{"compound": "trigonal Ge2Sb2S5", "space_group": "P-3m1, #164", "method": "r²SCAN+D4", "ρ_calc [g/cc]": 4.55, "formation energy ΔE_cp relative to the most competing phases [meV atom⁻¹]": 119}
{"compound": "orthorhombic lead titanium oxide Pb2TiO5", "space_group": "Pbam, #55", "method": "r²SCAN+rVV10", "ρ_calc [g/cc]": 7.99, "formation energy ΔE_cp relative to the most competing phases [meV atom⁻¹]": 74, "cohesive energy of the solid [eV per atom]": 5.11}
{"compound": "TaS3", "space_group": "P21/m", "method": "r²SCAN+rVV10", "ρ_calc [g/cc]": 6.14, "cohesive energy of the solid [eV per atom]": 5.35, "expt.": "TaS3 (phase not stated): density 5.959 g/cm³ (x-ray)"}
{"compound": "rhombohedral PdAs2S4", "space_group": "R-3m, #166", "method": "r²SCAN+rVV10", "ρ_calc [g/cc]": 4.01, "formation energy ΔE_cp relative to the most competing phases [meV atom⁻¹]": 96, "cohesive energy of the solid [eV per atom]": 3.43}
{"compound": "trigonal lithium calcium iron fluoride LiCaFeF6", "space_group": "P-31c, #163", "method": "r²SCAN+U", "ρ_calc [g/cc]": 3.24, "formation energy ΔE_cp relative to the most competing phases [meV atom⁻¹]": -7}
{"compound": "orthorhombic Li3SbSe2S2", "space_group": "Fmm2, #42", "method": "HSE", "ρ_calc [g/cc]": 3.224, "⟨d_NN⟩ [angstrom]": 2.423, "length of lattice vector a [angstrom]": 8.180, "lattice parameter b [angstrom]": 8.230, "unit-cell edge length c [angstrom]": 11.16, "average distance between S and its 4 nearest neighbours [angstrom]": 2.430}
{"compound": "monoclinic barium manganese selenide BaMnSe3", "space_group": "C2/c, #15", "method": "r²SCAN+rVV10", "ρ_calc [g/cc]": 5.67}
{"compound": "orthorhombic manganese vanadium sulfide Mn2VS4", "space_group": "Imma, #74", "method": "r²SCAN+rVV10", "ρ_calc [g/cc]": 3.70, "formation energy ΔE_cp relative to the most competing phases [meV atom⁻¹]": 23, "cohesive energy of the solid [eV per atom]": 4.52, "Fermi-level density of states [per eV per atom]": 0.40}
{"compound": "V4W3Al", "space_group": "Pmmm", "method": "r²SCAN", "ρ_calc [g/cc]": 11.29, "formation energy ΔE_cp relative to the most competing phases [meV atom⁻¹]": 51, "cohesive energy of the solid [eV per atom]": 5.91, "Fermi-level density of states [per eV per atom]": 0.62}
{"compound": "rutile niobium dioxide", "method": "r²SCAN", "ρ_calc [g/cc]": 5.87, "formation energy ΔE_cp relative to the most competing phases [meV atom⁻¹]": 51, "cohesive energy of the solid [eV per atom]": 6.78, "Fermi-level density of states [per eV per atom]": 0.48, "expt.": "density 5.9 g/cm³ (rutile type); NbO2 (tetragonal, I41/a): cohesive energy 6.9272 eV per atom (0 K)"}
{"compound": "hexagonal Zr3B2N2", "space_group": "P-6m2, #187", "method": "r²SCAN", "ρ_calc [g/cc]": 6.79, "formation energy ΔE_cp relative to the most competing phases [meV atom⁻¹]": 50, "cohesive energy of the solid [eV per atom]": 7.10, "Fermi-level density of states [per eV per atom]": 0.19}
{"compound": "hexagonal HfCuGa intermetallic", "space_group": "P63/mmc, #194", "method": "r²SCAN+rVV10", "ρ_calc [g/cc]": 10.93, "formation energy ΔE_cp relative to the most competing phases [meV atom⁻¹]": 42, "cohesive energy of the solid [eV per atom]": 5.05, "Fermi-level density of states [per eV per atom]": 0.63}
{"compound": "trigonal tin carbide Sn4C", "space_group": "P-3m1, #164", "method": "r²SCAN", "ρ_calc [g/cc]": 5.13, "formation energy ΔE_cp relative to the most competing phases [meV atom⁻¹]": 46, "cohesive energy of the solid [eV per atom]": 4.09, "Fermi-level density of states [per eV per atom]": 0.06}
{"compound": "cubic gold indium titanium telluride Au3InTiTe4", "space_group": "P-43m, #215", "method": "r²SCAN+rVV10", "remark": "elastically unstable", "ρ_calc [g/cc]": 7.54}
{"compound": "tetragonal ZrGeTe", "space_group": "P4/nmm, #129", "method": "r²SCAN", "ρ_calc [g/cc]": 6.76, "cohesive energy of the solid [eV per atom]": 4.84, "Fermi-level density of states [per eV per atom]": 0.216, "expt.": "density 7.66 g/cm³ (tetragonal, X-ray density)"}
{"compound": "tetragonal Sr2LaBiAlO4", "space_group": "P4/nmm, #129", "method": "GGA-PBEsol", "ρ_calc [g/cc]": 6.47, "formation energy ΔE_cp relative to the most competing phases [meV atom⁻¹]": 38, "Fermi-level density of states [per eV per atom]": 0.07}